IrNi6Cu5 [No. 71]; PBEsol+DMFT; Sommerfeld constant 70.86 mJ/(mol K²)
Co2Pt8ZnCd [I4/mmm], at 10 GPa; PBEsol+DMFT; Sommerfeld constant 137.9 mJ/(mol K²)
VZrPt2S8 [No. 156]; PBEsol+DMFT; Sommerfeld constant 46.90 mJ/(mol K²)
HoTiGe [No. 129]; PBEsol+DMFT; Sommerfeld constant 7.548 mJ/(mol K²)
FeCoAl2, (110) film, film thickness ~8 Å; PBEsol+DMFT; Sommerfeld constant 29.804 mJ/(mol K²)
Sr3Ni [No. 182], at the lattice parameters of Sr3Pt; PBEsol+DMFT; Sommerfeld constant 1.920 mJ/(mol K²)
CoNi3 [No. 166], (0001) biaxial strain, ε = +2.4%; PBEsol+DMFT; Sommerfeld constant 80.44 mJ/(mol K²)
Ba2RuCdO6 [No. 225], at the lattice parameters of Ba2RuZnO6; PBEsol+DMFT; Sommerfeld constant 56.45 mJ/(mol K²)
LaScNiP2 [P63mc], (10-10) surface, 6.9 Å film; PBEsol+DMFT; Sommerfeld constant 7.480 mJ/(mol K²)
BaPd2Sn2 [No. 12]; PBEsol+DMFT; Sommerfeld constant 6.405 mJ/(mol K²)
TiMoCo3Pt3 [No. 115], (001) biaxial strain, ε = -1.5%; PBEsol+DMFT; Sommerfeld constant 49.712 mJ/(mol K²)
NbCu7 [No. 225]; PBEsol+DMFT; Sommerfeld constant 38.280 mJ/(mol K²)
Zr2Fe2Al [No. 12]; PBEsol+DMFT; Sommerfeld constant 14.210 mJ/(mol K²)
RhAuIn4 [No. 123]; PBEsol+DMFT; Sommerfeld constant 6.726 mJ/(mol K²)
TiPtSe3Te [No. 8], under an applied pressure of 1.5 GPa; PBEsol+DMFT; Sommerfeld constant 2.466 mJ/(mol K²)
ZnNi5 [No. 65]; PBEsol+DMFT; Sommerfeld constant 65.22 mJ/(mol K²)